DFT results

tetragonal zircon BiVO4, point defect In_V, 1 in 6
functional: WC
remark: doubtful: it includes the strain energy of another functional's geometry
substitution energy: 8.3 eV

Hf2CoAl8 in Cmmm, Sn substituting for Al (site 1 of 3), 1 in 24
functional: MACE-MPA-0 (machine-learned potential)
substitution energy: 0.9 eV

K7NbAs4 in Pmn21, point defect Sr_K (3-fold site), 1 in 14
functional: PET-OMat-S (machine-learned potential)
substitution energy: -0.3 eV

CsCl-type PdAl, point defect Cd_Pd, 1 in 16
functional: r2SCAN-L
remark: doubtful: it includes the strain energy of another functional's geometry
substitution energy: 2.3 eV

Y3PbC in Pm-3m, point defect Ge_Pb, 1 in 8
functional: r²SCAN
substitution energy: 0.3 eV

Sc2C in P-3m1, point defect Sb_Sc, 1 in 18
functional: MACE-MPA-0 (machine-learned potential)
substitution energy: 1.1 eV

Ba3Ta2O7 in I4/mmm, point defect Y_Ta, 1 in 4
functional: PBEsol
substitution energy: -2.3 eV

Rh4Co5 in I4/mmm, point defect Zn_Co (next to 8 Co and 4 Rh), 1 in 15
functional: r²SCAN
substitution energy: -0.2 eV